First-principles data

r2SCAN+rVV10 run on Y₂SbS (R3̄m) finished: heat of formation = -1.81 eV atom⁻¹
TASK run on BaVF₆ (R3̄m) finished: largest local spin magnetic moment μ_spin = 1.032 μ_B
r2SCAN run on CaMoNiP₂ (I4̄m2) finished: lightness (L*) = 75, color coordinate a* = -9, CIELAB b* = 11, C* = 14
r2SCAN run on Gd₄BiSbO₄ (P4/mmm) finished: theoretical band gap Eg = 0.00 eV